crystal, space group, functional, result
Mg₂BiAsP₂, "P1, #1", HSE06, unit cell volume (6 atoms) 146.9 Å³
ZrVAg, "P4/nmm, #129", PET-OMAD-S (machine-learned potential), unit cell volume 102.9 Å³; number of atoms in the cell 6
MgZn₃Se₂STe, "Cm, #8", PBEsol, unit cell volume 380.5 Å³; number of formula units Z 2
YRh₄P₃, "P4/mmm, #123", SOGGA, unit cell volume (8 atoms) 115.6 Å³
Ti₆P, "P3̄1m, #162", PET-OMAD-S (machine-learned potential), unit cell volume 120.1 Å³; number of formula units Z 1
NaSrNb₃Te₃O₁₈, "P3̄m1, #164", PBEsol, unit cell volume (26 atoms) 350.2 Å³
cubic TaC, -, r2SCAN, unit cell volume (8 atoms) 89.17 Å³
Ga₂Al₂SbAs₃, "Cm, #8", PBE, unit cell volume 402.0 Å³; number of formula units Z 2
CaAgAl₄, "F4̄3m, #216", r2SCAN, unit cell volume (Z = 4) 470.7 Å³; volume per atom 19.61 Å³
AuSn₂Sb₂, "Aea2, #41", SevenNet-l3i5 (machine-learned potential), unit cell volume (20 atoms) 530.4 Å³
Hf₂TiSe₆, "Immm, #71", PBE, unit cell volume (18 atoms) 408.0 Å³; volume per atom 22.67 Å³
Al₂WO₆, "P3̄1m, #162", r2SCAN-L, unit cell volume 84.27 Å³; number of formula units Z 1; volume per atom 9.364 Å³
LaCoGe₂, "Cmcm, #63", r2SCAN, unit cell volume 312.5 Å³; number of formula units Z 4
ZrSnS₃Se, "Pm, #6", rev-vdW-DF2, unit cell volume (6 atoms) 142.5 Å³; volume per atom 23.76 Å³
Mg₂Cd₂S₃Se, "Cm, #8", PBEsol, unit cell volume (16 atoms) 390.9 Å³
PdMg, P4/mmm, WC, unit cell volume (2 atoms) 31.21 Å³